Computed values

r²SCAN predicts that CaCrFeC2 (I-4m2) has a real relative permittivity (n² − k²) at 633 nm of 2.3 and an ε2 at 633 nm of 10.

r²SCAN gives Zr2Au (I4/mmm) a real relative permittivity (n² − k²) at 633 nm of -0.76 and an ε2 at 633 nm of 27.

r²SCAN predicts that tetragonal CaLa₂Pd₉ (P4/mmm) has a real relative permittivity (n² − k²) at 633 nm of 14 and an ε2 at 633 nm of 19.

r²SCAN+rVV10 predicts that monoclinic Y₆InGe₂Se₃ (C2/m) has a real relative permittivity (n² − k²) at 633 nm of 3.5 and an ε2 at 633 nm of 10.

r²SCAN gives SrZn2 (Imma) a real relative permittivity (n² − k²) at 633 nm of -5.0 and an ε2 at 633 nm of 23.

r²SCAN predicts that tetragonal ScCo₂Ga (P4/mmm) has a real relative permittivity (n² − k²) at 633 nm of 7.3 and an ε2 at 633 nm of 28.

r²SCAN predicts that CaLaPd2Pt6B2 (P6/mmm) has a real relative permittivity (n² − k²) at 633 nm of -1.6 and an ε2 at 633 nm of 23.

r²SCAN gives Sc5TeSe5 (C2/m) a real relative permittivity (n² − k²) at 633 nm of 2.9 and an ε2 at 633 nm of 1.8.

r²SCAN predicts that Ta3SiS6 (P63/mcm) has a real relative permittivity (n² − k²) at 633 nm of 16 and an ε2 at 633 nm of 4.7.

r²SCAN+rVV10 predicts that Hg2SnS (P21/m) has a real relative permittivity (n² − k²) at 633 nm of 6.4 and an ε2 at 633 nm of 24.

r²SCAN+U gives spinel Ni₃O₄ an ε2 at 633 nm of 7.3.

r²SCAN gives monoclinic Y₃Pd₄Sn (Pm) a real relative permittivity (n² − k²) at 633 nm of -3.9 and an ε2 at 633 nm of 16.